{"compound": "NbMo3S8", "space_group": "Pmm2", "method": "GFN1-xTB (tight binding)", "remark": "doubtful: it relaxed to a cell whose proportions differ from the given one's by over 8%", "conventional cell volume [Å³]": 207.9, "number of atoms in the cell": 12, "volume per atom [Å³]": 17.33}
{"compound": "Ta9Ir", "space_group": "C2/m", "method": "PBEsol", "conventional cell volume (Z = 2) [Å³]": 343.7, "volume per atom [Å³]": 17.18}
{"compound": "CdNiGe2O6", "space_group": "C2/c", "method": "r²SCAN", "conventional cell volume [Å³]": 466.8, "number of atoms in the cell": 40}
{"compound": "CsTlBr3", "space_group": "R-3", "method": "r2SCAN+rVV10", "conventional cell volume (hexagonal axes, 30 atoms) [Å³]": 1148, "volume per atom [Å³]": 38.27}
{"compound": "CaPdO3", "space_group": "P63/mmc", "method": "PET-MAD-S 1.6 (machine-learned potential)", "conventional cell volume [Å³]": 124.9, "number of formula units Z": 2}
{"compound": "RbAg5Se3", "space_group": "P4/nbm", "method": "r2SCAN+rVV10", "conventional cell volume (18 atoms) [Å³]": 400.3}
{"compound": "BaHN", "space_group": "Cmcm", "method": "PBEsol", "conventional cell volume [Å³]": 211.4, "number of formula units Z": 4}
{"compound": "K4GeSe4", "space_group": "P-43n", "method": "r2SCAN+rVV10", "conventional cell volume (72 atoms) [Å³]": 2295}
{"compound": "Ta2WMo2", "space_group": "Fmmm", "method": "PBEsol", "conventional cell volume (Z = 4) [Å³]": 325.3}
{"compound": "Rh3F4", "space_group": "P1", "method": "r²SCAN", "conventional cell volume (Z = 11) [Å³]": 930.2}
{"compound": "Ga15Sn8IrO32", "space_group": "P1", "method": "r²SCAN", "conventional cell volume (Z = 1) [Å³]": 834.4, "volume per atom [Å³]": 14.90}
{"compound": "Ta4Au", "space_group": "Fmmm", "method": "PBEsol", "conventional cell volume [Å³]": 349.0, "number of atoms in the cell": 20}
{"compound": "O1-NiO2", "method": "r²SCAN", "conventional cell volume [Å³]": 30.75, "number of atoms in the cell": 3}
{"compound": "Cd3HgSeSTe2", "space_group": "P3m1", "method": "PBEsol", "conventional cell volume [Å³]": 243.4, "number of atoms in the cell": 8}
{"compound": "SrCaAg2Ga2", "space_group": "P-3m1", "method": "HSE12s+SOC", "conventional cell volume [Å³]": 148.1, "number of atoms in the cell": 6, "volume per atom [Å³]": 24.69}
{"compound": "TiMo5", "space_group": "Cmmm", "method": "HSE06", "conventional cell volume (Z = 2) [Å³]": 184.5}